BeZnSi2P4 (space group I-4), holes / r²SCAN+SOC / Seebeck coefficient at 300 K (doping 1e+18 per cm³): 552 μV/K / Seebeck coefficient at 300 K (doping 1e+19 per cm³): 357 μV/K / Seebeck coefficient at 300 K (doping 1e+20 per cm³): 180 μV/K / Seebeck coefficient at 300 K (doping 1e+21 per cm³): 54 μV/K
Ta2Mo5 (space group C2/m) / DFT (LDA) (remark: doubtful: it includes the strain energy of another functional's geometry) / formation energy: -0.12 eV/atom
Si0.9Mg0.1O1.9 gate dielectric on InSb / r²SCAN with hybrid band edges (remark: a learned potential made the glass; this method failed its lab check) / electron barrier: 4.613 eV / hole barrier: 4.239 eV
BaMoS3 (space group P-6) / DFT (r2SCAN) / density: 3.95 g/cm³ / energy above competing phases: 68 meV/atom / cohesive energy: 4.80 eV/atom
Rb2Tl2PbCl6 (space group C2/m) / r²SCAN+rVV10 / mean Bader charge (Rb): 0.86 e / mean Bader charge (Tl): 0.74 e / mean Bader charge (Pb): 1.31 e / mean Bader charge (Cl): -0.75 e
LiPrO2 (space group P21/c) / DFT (r2SCAN) / hole mass (at 3° from [101]): 0.83 m_e / hole mass (at 3° from [10−1]): 3.0 m_e / hole mass (along b): 7.4 m_e
Sr2ZnS3 (space group Pnma), promethium substitutional on strontium (Pm_Sr), growth environment most conducive to this defect, lattice site 4c (0.08, 0.25, 0.21) / r²SCAN with HSE06 band edges (remark: further charges may be stable) / formation energy with Fermi level at valence band top (charge +1): -2.10 eV
double perovskite Ba2TmSbO6 / DFT (r2SCAN) / electron effective mass: 0.40 m_e